Calculated properties

| Crystal | Space group | Case | Theory | Highest power factor over relaxation time (300 K) [×10¹⁰ W/(m K² s)] | Highest power factor over relaxation time (600 K) [×10¹⁰ W/(m K² s)] | Highest power factor over relaxation time (900 K) [×10¹⁰ W/(m K² s)] |
|---|---|---|---|---|---|---|
| triclinic O12PRbS2Sb2 | P-1, triclinic | electron transport | r2SCAN + SOC | 6.9 | 13 | 16 |